Fe3AsO6 (space group No. 8)
functional: r2SCAN+U
magnetisation μ₀M with spins free to rotate: 0.00 T
net magnetic moment per magnetic atom with unconstrained spin directions: 0.00 μB